RhSeI (P2_1/m) / rev-vdW-DF2 / unit-cell volume 153.0 Å³ / number of atoms in the cell 6 / volume per atom 25.51 Å³